Computed values

crystal; space group; method; zero-frequency electronic refractive index; ion-clamped dielectric constant; refractive index at 589 nm; Δn (long-wavelength limit); birefringence at a wavelength of 589 nm; V-number
C10H10AgClN4O4S; P21212; r²SCAN+rVV10 shifted to the HSE06 gap; 1.78; 3.18; 1.82; 0.083; 0.087; 25